Crystal  Symmetry  Theory  Result
In2Ir  Fddd  PET-MAD-S 1.6 (machine-learned potential)  conventional cell volume (48 atoms) 962.1 Å³
Al9Ba2Gd3  R3m  PBE+U  conventional cell volume (hexagonal axes, 42 atoms) 1002 Å³; volume per atom 23.86 Å³
F18V5  P-31m  r2SCAN+U  conventional cell volume 369.6 Å³; number of formula units Z 1; volume per atom 16.07 Å³
AsK2O6Ta  Fm-3m  r²SCAN  conventional cell volume 454.8 Å³; number of formula units Z 4
AgCa2O4Sc  P4/mmm  r²SCAN  conventional cell volume 129.3 Å³; number of atoms in the cell 8
Zr3CoBi  P21/m  MACE-MPA-0 (machine-learned potential)  conventional cell volume 214.1 Å³; number of atoms in the cell 10; volume per atom 21.41 Å³
As4HfZr  Pmn2_1  LDA  conventional cell volume 217.4 Å³; number of formula units Z 2
W2TaSe6  Cm  r2SCAN+D3(BJ)  conventional cell volume 376.5 Å³; number of formula units Z 2
In2Te  C2/m  SOGGA  conventional cell volume (12 atoms) 343.0 Å³
PbSnW6  Pm-3  MACE-MPA-0 (machine-learned potential)  conventional cell volume (8 atoms) 135.7 Å³
CaInGeH  P3m1  HSE06  conventional cell volume (4 atoms) 81.93 Å³
Br6LiLuTl2  P2_1/c  r2SCAN+rVV10  conventional cell volume 596.8 Å³; number of formula units Z 2; volume per atom 29.84 Å³
Cl8Na2PbTc  P2/m  r2SCAN+rVV10  conventional cell volume (Z = 1) 314.4 Å³
S3SeW2  P2/m  PET-OMat-S+D3(BJ) (machine-learned potential)  conventional cell volume (12 atoms) 218.5 Å³
Pb2SnTe4Zn  P4/mmm  PET-OMat-S (machine-learned potential)  conventional cell volume (Z = 1) 259.6 Å³
Ca3PbSn2Te6  C2/m  r2SCANh+SOC  conventional cell volume 788.1 Å³; number of formula units Z 2
PbSe  P4/nmm  rVV10  conventional cell volume (4 atoms) 118.8 Å³
Ga3P2Si5  R3m  r²SCAN  conventional cell volume (hexagonal axes) 1231 Å³; number of formula units Z 6
GeScSi  Cmcm  r2SCAN+rVV10  conventional cell volume 209.1 Å³; number of formula units Z 4
AuLa2NaO6  P2_1/c  r²SCAN  conventional cell volume 271.6 Å³; number of atoms in the cell 20
N4Ti5  C2/m  r²SCAN  conventional cell volume 188.8 Å³; number of formula units Z 2; volume per atom 10.49 Å³
Cu2MgS4Sn  I-42m  r²SCAN  conventional cell volume (Z = 2) 329.8 Å³
Mg3O4Zn  Pmmm  PBEsol  conventional cell volume 75.60 Å³; number of atoms in the cell 8
ilmenite-type MgGeO3  R-3  r²SCAN  conventional cell volume (hexagonal axes) 291.0 Å³; number of formula units Z 6